Simulation summary

Calculations on PdPt7Bi2As2 in I4/mmm, #139 with r2SCAN meta-GGA yield a worst-axis resistivity scaling figure of merit ρ0 × λ of 30.2 ×10⁻¹⁶ Ω m².